Computed values

Compound & Symmetry & Case & Theory & Remark & Result & lab value \\
\hline
Ta$_{4}$CoP & P4/mcc & - & r2SCAN & - & states at the Fermi level per eV per atom of its element (Ta 5d) 0.52; states at the Fermi level per eV per atom of its element (Co 3d) 0.51; states at the Fermi level per eV per atom of its element (P 3p) 0.031 & - \\
Na$_{2}$Ca$_{2}$ReO$_{6}$ & C2/m & - & HSE06 & - & calculated least direct gap 1.50 eV & - \\
SnMoO$_{4}$ & Pmn2$_{1}$ & - & r²SCAN+U & - & calculated least direct gap 0.94 eV & - \\
Zr$_{2}$Ga$_{2}$Al & Fdd2 & - & r2SCAN & - & mean interband ε2 from 800 to 2500 nm 28 & - \\
gamma-gallium(II) selenide & R3m & self-trapped electron & r²SCAN+rVV10 & no self-trapped carrier was found & trapping energy 0.00 eV & - \\
Bi$_{4}$O$_{7}$ & P-1 & T/K = 300 & r2SCAN & - & median free path (heat carriers) 2.8 nm; median speed (heat carriers) 1.6 km/s; median lifetime (heat carriers) 2.3 ps & - \\
Ba2Au3Sn6 & P-62m & - & r2SCAN & - & interband ε2 (0.5 eV) 50; interband ε2 (0.75 eV) 43; interband ε2 (1 eV) 37; interband ε2 (1.25 eV) 29; interband ε2 (1.5 eV) 30; interband ε2 (2 eV) 23 & - \\
I-42d ZnSnAs2(100) on I-42d ZnSnP2(100), fit 2 & - & - & r²SCAN+rVV10 & - & work of separation 1.80 J/m²; shortest distance across 2.34 Å; interface dipole -0.12 eV & - \\
Ag$_{14}$AuZn & Amm2 & - & r2SCAN & - & plasma frequency 7.16 eV; rms Fermi velocity 11.5 ×10⁵ m/s; resistivity times mean free path 11.7 ×10⁻¹⁶ Ω m²; lowest plasma frequency 6.48 eV; highest plasma frequency 7.56 eV; resistivity times mean free path along best axis 10.5 ×10⁻¹⁶ Ω m² & - \\
Mo0.5W0.5S2 on GeSe & - & - & r²SCAN+rVV10 & - & binding energy 19.49 meV/Å²; spacing 3.299 Å; interface dipole 0.048 eV & - \\
Ni$_{3}$VSb$_{2}$(PO$_{4}$)$_{6}$ & R3 & - & r²SCAN+U & - & magnetic moment 0.00 μB/atom & - \\
Na$_{5}$Mo$_{2}$F$_{13}$ & C2/m & - & r²SCAN+U & - & field gradient Vzz (Mo) 9.07 ×10²¹ V/m²; field gradient's asymmetry (Mo) 0.71; quadrupole coupling size (Mo) 4.82 MHz; highest NQR line (Mo) 1.34 MHz & - \\
Ba$_{8}$In$_{2}$Al & Immm & - & r2SCAN & - & formation energy -0.24 eV/atom & - \\
Hf$_{5}$Al$_{2}$C$_{3}$ & R-3m & - & r2SCAN & - & elastic constant (C11) 339 GPa; elastic constant (C12) 72.5 GPa; elastic constant (C13) 73.1 GPa; elastic constant (C33) 288 GPa; elastic constant (C44) 119 GPa; elastic constant (C14) -0.3 GPa & - \\
Y$_{3}$Au$_{3}$Sb$_{4}$ & I-43d & - & r²SCAN+SOC & The undoped crystal's own electrons and holes change the coefficient by 10 μV/K or more up to 10¹⁸ per cm³ at 600 K and up to 10¹⁹ at 900 K, and the second set's often at heavier doping and lower temperature too. Those values, of which some even have their sign reversed, hang on the gap, and on giving electrons and holes the same relaxation time. r2SCAN usually makes a gap too narrow. HSE06 gives these bands a gap of 0.86 eV & undoped conductivity over relaxation time (600 K) 0.014 ×10¹⁸ per Ω m s; undoped conductivity over relaxation time (900 K) 0.24 ×10¹⁸ per Ω m s & - \\
2H-WTe2 & P63/mmc & W vacancy & r²SCAN+rVV10 with HSE06 band edges & - & zero phonon line (hole capture at charge -1) 0.74 eV; relaxation energy (hole capture at charge -1) 0.08 eV; emission peak if radiative (hole capture at charge -1) 0.66 eV; emission width at 300 K (hole capture at charge -1) 0.15 eV & - \\
monoclinic zinc metasilicate pyroxene & - & - & r2SCAN & - & density 4.24 g/cm³; energy above competing phases 28 meV/atom; cohesive energy 5.40 eV/atom & ZnSiO3 (ilmenite, R-3): density 5.253 g/cm³ (X-ray density, powder X-ray diffraction) \\
La2Bi2O7 & P21 & - & r2SCAN & - & electrons per atom (filled shells, La 5d) 1.1; band centre from the valence band top (filled shells, La 5d) -3.22 eV; electrons per atom (filled shells, La 4f) 0.2; band centre from the valence band top (filled shells, La 4f) -2.36 eV; electrons per atom (filled shells, Bi 6s) 1.4; band centre from the valence band top (filled shells, Bi 6s) -8.96 eV & - \\
Ag$_{3}$Ga$_{2}$AlSe$_{6}$ & I-4 & T/K = 300 & r2SCAN & - & lattice thermal conductivity 0.72 W/(m K); isotopically pure lattice thermal conductivity 0.72 W/(m K); lattice thermal conductivity in 100 nm grains 0.59 W/(m K); lattice thermal diffusivity 0.45 mm²/s; isochoric heat capacity 1.58 MJ/(m³ K); heat capacity weighted anharmonic linewidth percent of frequency 4.9 & - \\
TaNb$_{2}$O$_{6}$ & P4$_{2}$/mnm & - & PBEsol+DMFT at 600 K & - & magnetic ions' share of the states at the poorer edge of the gap by DMFT, taken as 0 if there is no gap or a wide band sets it 0.00 % & - \\
Cu$_{9}$In$_{4}$ & P-43m & dilute Sr solute & r2SCAN & it replaces In; with a chemical potential of -0.12 eV for the replaced atom & heat of solution from its element 0.75 eV & - \\
GdZnInTe$_{3}$ & Cmcm & - & r²SCAN+rVV10 & - & field gradient Vzz (Gd) 4.47 ×10²¹ V/m²; field gradient's asymmetry (Gd) 0.51; quadrupole coupling size (Gd) 137 MHz; highest NQR line (Gd) 71.5 MHz; field gradient Vzz (Zn) -1.87 ×10²¹ V/m²; field gradient's asymmetry (Zn) 0.72 & - \\
Fe$_{3}$(BO$_{3}$)$_{2}$ & Pnnm & - & r²SCAN+U & - & electron density of states mass 1.2 m_e; effective density of conduction states at 300 K 3.3e+19 per cm³; distance to the next conduction band of its spin 0.57 eV; hole mass 13 m_e; hole density of states mass 9.3 m_e; effective density of valence states at 300 K 7.1e+20 per cm³ & - \\
Ti$_{3}$CuO & Cmcm & - & r2SCAN & - & resistivity at 300 K (a) 47 μΩ cm; resistivity at 300 K (b) 220 μΩ cm; resistivity at 300 K (c) 120 μΩ cm & - \\
melt-quenched amorphous Se$_{44}$Ge$_{32}$S$_{24}$ & - & - & r²SCAN+rVV10 & a learned potential made the glass & harmonic heat capacity (100 K) 0.229 J/(g K); harmonic heat capacity (150 K) 0.286 J/(g K); harmonic heat capacity (200 K) 0.318 J/(g K); harmonic heat capacity (250 K) 0.337 J/(g K); harmonic heat capacity (300 K) 0.349 J/(g K); harmonic heat capacity (400 K) 0.362 J/(g K) & - \\
Zn$_{2}$SeS & P-4m2 & - & r2SCAN & signs depend on the cell's orientation & ions' part of the Pockels coefficient (r51) -0.35 pm/V; ions' part of the Pockels coefficient (r13) -0.35 pm/V & - \\
TlCaIO6 & P-31c & - & r2SCAN & - & distance to the next valence band 0.00 eV & - \\
CsLiPtCl$_{6}$ & P312 & - & r²SCAN+rVV10 & - & hole mass (in the ab plane) 9.8 m_e; hole mass (along c) 14 m_e & - \\
B-tantalum(V) oxide & - & manganese on the tantalum site (Mn$_\text{Ta}$) & r²SCAN with HSE06 band edges & - & unpaired electrons (charge +1) 3; unpaired electrons (charge 0) 2; unpaired electrons (charge -1) 3; unpaired electrons (charge -2) 4; unpaired electrons (charge -3) 5 & - \\
Sn(110) [I4$_{1}$/amd]/NaI(100) [Fm-3m] & - & - & r²SCAN+rVV10 & - & shortest distance across 3.65 Å; interface dipole 0.226 eV & - \\
BaLaBi & I4/mmm & - & r²SCAN+rVV10 & - & calculated band gap 0.00 eV & - \\
Cd$_{2}$La$_{3}$YO$_{8}$ & Amm2 & - & WC & - & calculated band gap 0.80 eV & - \\